Computed values

crystal, space group, functional, result
CdMnS2, R3m, r²SCAN, net magnetic moment 0.00 μB/atom
LiRh2Al, Fm-3m, GGA-PBEsol, phonon-limited resistivity at 300 K 6.8 μΩ cm